- ordered Sr2Zn0.5Cd0.5Ge2OS6 (P-4): DFT-r2SCAN bulk elastic modulus 47 GPa
- Mn3 O6 W1 (R-3): r2SCAN+U magnetisation μ₀M with spins free to rotate 0.00 T, E_FM − E_min (minimum over collinear and non-collinear orders) 14 meV per magnetic atom
- clinopyroxene CaFeGe2O6: r2SCAN+U hull distance 6 meV/atom, density ρ 4.60 g/cm3
- Co3 Fe1 Si4 (R3): DFT-r2SCAN calculated E_gap 0.00 eV
- MgSnP2 (I-42d), Sn on P's site, in the growth that favours it most: r2SCAN with HSE06 band edges formation energy with the Fermi level at midgap 1.77 eV
- C7H7Cl5Ru (P-1): r2SCAN+rVV10 hull distance 158 meV/atom, cohesion energy 4.39 eV/atom, density ρ 2.28 g/cm3
- K1 Pt5 (P6/mmm): DFT-r2SCAN DOS(E_F) (with SOC) 0.85 per eV per atom, cohesive energy with SOC 4.54 eV/atom
- Ba2 Pt3 Si4 Zn1 (P-4m2), Zn_Pt^{×} center (5-fold site), 30-atom cell, from the pure elements: DFT-HSE06 (remark: doubtful: it includes the strain energy of another functional's geometry) defect formation energy 1.78 eV
- ordered Hg0.25Zn0.75S0.75Te0.25 (P3m1): r2SCAN+D4 volume per atom 22.8 Å^3/atom
- Al3 Ir4 Nb1 (P4/mmm): DFT-r2SCAN average Nb Bader charge 1.31 e, average Ir Bader charge -2.04 e, average Al Bader charge 2.29 e
- Cu2 Ga5 N1 O2 (R3m): DFT-r2SCAN formation energy from the elements -0.72 eV/atom
- Mg0.938Cr0.062S (Fm-3m), randomly mixed alloy: DFT-r2SCAN volume per atom 17.6 Å^3/atom
- Ag3 Sb1 Te4 (Pmn21): r2SCAN+rVV10 rms vibrational amplitude of Te in the a direction at 298 K 0.172 Å, √⟨u_b²⟩ of Te at 298 K 0.172 Å, u_rms of Te along c at 298 K 0.154 Å
- C1 Cr2 Sr4 (I41/amd): DFT-r2SCAN (remark: not the ground state) near-Fermi-level density of states (DOS, window half-width ≈ 0.4 eV) 0.767 states/eV per atom, near-E_F spin polarization 0.18 %, largest local magnetic moment (spin contribution) 4.345 μB
- As2 Ba1 O8 Zr1 (C2/m): vdW-DF2 calculated E_gap 3.27 eV
- LaLuO3(100) [Pnma] deposited on GaAs(110) [F-43m]: r2SCAN+rVV10 work of separation 1.41 J/m², shortest distance across the interface 1.89 Å, potential step due to the interface dipole -1.16 eV
- W2C (Pbcn): the RPA on formation and cohesion (on r2SCAN's orbitals) cohesive energy in the random-phase approximation 8.02 eV/atom, RPA energy of formation ΔE_f -0.03 eV/atom [observed: W2C (hexagonal): cohesive energy 8.44 eV per atom (atomization energy from thermochemical data at 298 K); W2C (phase not stated): formation enthalpy -6.3 kcal/mol (298 K, combustion calorimetry)]
- GeO2 (P21/c), (100) surface: DFT-r2SCAN γ_surf 1.46 J/m²
- AgSe2O5 (C2/c): optPBE-vdW formation energy from the elements -0.71 eV/atom
- Nb4 O5 (P42/nmc), (101) surface: r2SCAN+rVV10 γ_surf 2.10 J/m²
- F5 Mn1 Yb1 (C2/c): r2SCAN+U electron DOS effective mass 16 mₑ, 300 K effective density of conduction-band states N_C 1.6e+21 cm^-3, energy separation to the next conduction band of the same spin 0.00 eV, energy of the opposite-spin conduction band minimum above the CBM 3.87 eV, m_h 4.3 mₑ, m_dh* 4.4 mₑ
- double perovskite neodymium magnesium titanate: DFT-HSE06 (remark: 4f levels left out) calculated lowest direct bandgap 5.12 eV
- Y3Pt2Zn (P4/mmm): DFT-r2SCAN density ρ 9.278 g/cm3, average nearest-neighbour interatomic distance 3.016 Å, unit-cell parameter a 3.534 Å, c-axis length 10.35 Å, mean bond length between the Pt site and its 8 nearest neighbours 3.016 Å
- CH3N3O2Se (P-1), at 6 GPa: PET-OMat-S+D3(BJ) (machine-learned potential) (remark: without LO-TO splitting) highest Γ-point phonon frequency 3153 cm⁻¹